InSnS3 (space group #162) by r2SCAN+rVV10 → volume 24.6 Å³ per atom
RbHgSb (space group #194) by r2SCAN+rVV10 → nearest neighbours (Hg–Sb) 2.79 Å, nearest neighbours (Rb–Hg) 3.86 Å
YSeF (space group #129) by DFT-r2SCAN → hole mass (harmonic mean over directions) 0.458 m_e
α-Li3BO3, electron carriers by r2SCAN + spin-orbit coupling → Seebeck coefficient at 300 K (doping 1e+18 per cm³) -452 μV/K, Seebeck coefficient at 300 K (doping 1e+19 per cm³) -258 μV/K, Seebeck coefficient at 300 K (doping 1e+20 per cm³) -95 μV/K
non-crystalline Hf-Si-O-N (cation ratio Hf:Si = 57:43, N/(N+O) = 0.12) by r2SCAN+rVV10 (remark: a learned potential made the glass) → mean Born charge (Hf) 4.72 e, mean Born charge (N) -2.50 e, mean Born charge (O) -2.18 e, mean Born charge (Si) 3.47 e
amorphous Si63B25Zn12 oxide by r2SCAN+rVV10 (remark: a learned potential made the glass; the cells have voids; this method failed its lab check; its conductivities tend to be low) → Allen-Feldman thermal conductivity at 300 K 0.750 W/(m K), thermal diffusivity at 300 K 0.437 mm²/s
MgCu2GeTe4 (space group #121) by DFT (LDA) → formation energy -0.21 eV per atom
YPtSn (space group #62), 119Sn Mössbauer effect by DFT-r2SCAN → isomer shift against CaSnO3 or SnO2 (Sn) 1.59 mm/s, quadrupole splitting (Sn) -0.84 mm/s, field gradient Vzz (Sn) 10.1 ×10²¹ V/m², field gradient's asymmetry (Sn) 0.01
BaSrMgS3 (space group #62) by r2SCAN+rVV10 → electron effective mass 0.48 electron masses
AcFe2Ge2 (space group #139) by DFT-r2SCAN → density 8.20 g/cm³, cohesive energy 4.49 eV/atom, states at Fermi level 0.534 per eV per atom
La2CoTiO6 (space group P21/c) by r2SCAN+U → energy above hull 0.0 meV/atom, density 6.45 g/cm³
Ba8PdPt3 (space group #166) by r2SCAN+rVV10 → plasma frequency 2.47 eV, rms Fermi velocity 4.77 ×10⁵ m/s, resistivity times mean free path 39.3 ×10⁻¹⁶ Ω m², lowest plasma frequency 2.47 eV, highest plasma frequency 2.48 eV, resistivity times mean free path along best axis 38.0 ×10⁻¹⁶ Ω m²
Pd6AuZn (space group #12) by DFT-r2SCAN → formation energy -0.21 eV per atom
CoAl6Ge2 (space group #174) by DFT-HSE06 → density of states within about 0.2 eV of the Fermi level 0.208 states/eV per atom
K2Cu3P4O12F4 (space group #14) by DFT-HSE06 → sizes of the largest moments within atomic spheres (Cu) 0.79 μB
Hf3Co4As4 (space group Pm) by DFT-HSE06 → calculated band gap 0.00 eV
Zr3ZnN (space group #221) by MACE-MPA-0 (machine-learned potential) → volume 17.4 Å³ per atom
SrMgAsF (space group #129) by DFT-r2SCAN → mean Bader basin volume (Sr) 18.3 Å³, mean Bader basin volume (Mg) 6.4 Å³, mean Bader basin volume (As) 43.6 Å³, mean Bader basin volume (F) 14.8 Å³
FeVTe2 (space group #53) by r2SCAN+rVV10 → field gradient Vzz (Fe) 6.12 ×10²¹ V/m², field gradient's asymmetry (Fe) 0.66, field gradient Vzz (V) 3.36 ×10²¹ V/m², field gradient's asymmetry (V) 0.97, quadrupole coupling size (V) 4.22 MHz, highest NQR line (V) 0.813 MHz
Ba2Bi2O2Te3 (space group #12) by r2SCAN+rVV10 → rms displacement along one axis at 298 K (Ba) 0.106 Å, rms displacement along one axis at 298 K (Bi) 0.106 Å, rms displacement along one axis at 298 K (O) 0.109 Å, rms displacement along one axis at 298 K (Te) 0.116 Å
non-crystalline Si-Al-Ta-O-N (cation ratio Si:Al:Ta = 56:25:19, N/(N+O) = 0.29) by a learned potential → density 3.786 g/cm³, number density 74.387 atoms/nm³, mean coordination of the cations 4.250
Ti3Mn2Rh (space group P-3m1), (10-12) surface by DFT-r2SCAN → surface energy 2.07 J/m²
Ag6GeF12 (space group #148) by DFT-HSE06 → calculated gap of one spin 3.61 eV
Sc12Ni6Bi (space group Im-3) by DFT-r2SCAN → wavelength (dip in reflectance) 670 nm, reflectance (dip in reflectance) 48 %